First-principles data

| formula | system | theory | remark | vertical charge transition level above the VBM, charge -1 to 0 [eV] | -1 → 0 charge transition level below the conduction band bottom, atoms fixed in the relaxed structure of charge state -1 [eV] | vertical charge transition level above the VBM, charge -2 to -1 [eV] | -2 → -1 charge transition level below the conduction band bottom, atoms fixed in the relaxed structure of charge state -2 [eV] |
|---|---|---|---|---|---|---|---|
| Al₄₀O₆₀ glass (at.%) | Rh(Al) defect, site-averaged | HSE06 hybrid DFT | this method missed its lab check; a learned potential made the glass | 1.63 | 3.83 | 3.05 | 2.41 |